First-principles data

DFT (PBEsol) gives IrCo3GeSi3 (space group R3) a unit cell volume (hexagonal axes, Z = 3) of 278.9 Å³. SevenNet-0 (machine-learned potential) predicts that MnFe3 (space group P-6m2) has a conventional cell volume (Z = 1) of 43.08 Å³. r2SCAN meta-GGA predicts that hexagonal Y3C2Bi (space group P6_3/mmc) has a volume of the unit cell (12 atoms) of 252.7 Å³. B3LYP gives monoclinic BaTe4O9 (space group C2/c) a unit cell volume (112 atoms) of 2078 Å³. DFT (PBEsol) predicts that tetragonal HfZrGa2 (space group I-4m2) has a unit cell volume of 294.7 Å³ and a number of formula units Z of 4. DFT (PBEsol) predicts that rutile manganese(II) fluoride (remark: not the ground state) has a conventional cell volume of 78.05 Å³ and a number of formula units Z of 2. r2SCAN meta-GGA predicts that tetragonal Ti3Co2Zn (space group P4/mmm) has a volume of the conventional unit cell of 84.00 Å³ and a number of atoms in the cell of 6. HSE06 hybrid DFT gives RbBrF (space group I4/mmm) a volume of the conventional unit cell of 331.3 Å³ and a number of formula units Z of 4. r2SCAN+rVV10 predicts that orthorhombic Sc4InSe6 (space group Cmcm) has a cell volume V (Z = 4) of 1015 Å³. r2SCAN meta-GGA gives cubic Pd3Bi2S2 (space group I2_13) a cell volume (Z = 4) of 590.5 Å³ and a volume per atom of 21.09 Å³. DFT (PBEsol) gives monoclinic InAl3AsPSb2 (space group Cm) a unit cell volume of 421.5 Å³, a number of formula units Z of 2 and a volume per atom of 26.35 Å³. DFT (PBE) gives trigonal CrNiO2 (space group P3m1) a unit cell volume (12 atoms) of 118.0 Å³ and a volume per atom of 9.832 Å³. DFT (PBEsol) predicts that orthorhombic Si2C3 (space group Imma) has a cell volume of 185.6 Å³ and a number of formula units Z of 4. SevenNet-0 (machine-learned potential) gives defect chalcopyrite manganese thiogallate a unit-cell volume (14 atoms) of 315.4 Å³. revPBE predicts that Ru (space group Im-3m) has a unit-cell volume (2 atoms) of 28.75 Å³. PET-MAD-S 1.6 (machine-learned potential) predicts that hexagonal Zr2Mo2C3Si (space group P6_3mc) has a volume of the unit cell (16 atoms) of 207.1 Å³.